Simulation summary

Ba₃Al₂Ge₂ (Immm) by r2SCAN => volume of the unit cell (Z = 2) 449.7 Å³